Calculated properties

Mo3Ni2Na2O12 (Pna2_1) | r2SCAN+U (remark: the magnetic order is undecided) | energy gain of the FM state over the most stable alternative spin configuration: -2 meV per magnetic atom